{"formula": "Rh2NiSn (L2_1 Heusler, Fm-3m, Z = 4, 293 K)", "source": "measured", "unit cell volume [Å³]": 231}
{"formula": "Na4Th(WO4)4 (tetragonal scheelite superstructure, I41/a, 100 atoms per cell)", "source": "measured", "unit cell volume [Å³]": 1560}